Calculated properties

## CaGeO3 perovskite (Pnma, no. 62), small electron polaron
DFT-r2SCAN results
remark: no self-trapped carrier was found
trapping energy: 0.00 eV

## monoclinic MoTe2 (001)/cubic Cs2PbCl6 (111) stack
r²SCAN+rVV10 with HSE06 band edges results
remark: this method failed a lab check: a barrier's change between two metals on one substrate
electron barrier: 0.150 eV
hole barrier: 2.27 eV

## Cd2HgTe3 (Cmc21, no. 36)
r²SCAN+rVV10 results
field gradient Vzz (Cd): 0.118 ×10²¹ V/m²
field gradient's asymmetry (Cd): 0.46

## Mg2Si2AsP3(100) slab (C2, no. 5), terminated by a half layer of P over MgSi
DFT-r2SCAN results
filled surface states above valence top: 0.84 eV
empty surface states below conduction bottom: 0.41 eV
tensile surface stress averaged over directions: 1.3 N/m